crystal, symmetry, theory, remark, result
pyrochlore AgTaO3, Fd-3m, SevenNet-0+D3(BJ) (machine-learned potential), -, volume of the unit cell (80 atoms) 1140 Å³; volume per atom 14.24 Å³
IF, Cmcm, rVV10, -, unit-cell volume 219.1 Å³; number of atoms in the cell 8
Pa2CrSi2, C2/m, DFT-r2SCAN, -, unit cell volume (Z = 12) 1167 Å³
In3GaSb4, P-43m, MACE-MPA-0+D3(BJ) (machine-learned potential), -, cell volume V 265.1 Å³; number of formula units Z 1
TlMnF3, Pm-3m, DFT-PBE, -, unit-cell volume 79.60 Å³; number of atoms in the cell 5
HfWTiC3, P3m1, DFT-PBEsol, -, volume of the unit cell 64.30 Å³; number of atoms in the cell 6; volume per atom 10.72 Å³
In5BN5Sb, Cm, SevenNet-0 (machine-learned potential), "doubtful: the cells may differ in a second way, such as a distortion that only some of them made, so their differences needn't come from the stated change", volume of the unit cell (Z = 2) 404.8 Å³
LaPt2Ge2, P2_1/c, DFT-r2SCAN, -, unit cell volume 390.4 Å³; number of formula units Z 4
SrCaZnBi2, Cmc2_1, r²SCAN+rVV10, -, unit cell volume 616.2 Å³; number of atoms in the cell 20
TiBr2, P-3m1, DFT-PBE, -, volume of the conventional unit cell 87.54 Å³; number of formula units Z 1
NdPd3H4, I4/mmm, r²SCAN+rVV10, -, unit cell volume (32 atoms) 358.1 Å³; volume per atom 11.19 Å³
LiAuTe, P6_3/mmc, PBE+D3(BJ), doubtful: it relaxed to a cell whose proportions differ from the given one's by over 8%, unit-cell volume (Z = 2) 131.3 Å³; volume per atom 21.89 Å³
malayaite (CaSnSiO5), -, BLYP, -, unit cell volume (Z = 4) 417.6 Å³
KNb3Mo2O14, R-3m, DFT-HSE06, -, "unit cell volume (hexagonal axes, 60 atoms) 970.8 Å³"
LiCaVO4, Cmcm, DFT-r2SCAN, -, cell volume (Z = 4) 356.7 Å³
NaAlAsH, P6_3mc, WC, -, unit cell volume (Z = 2) 149.8 Å³; volume per atom 18.73 Å³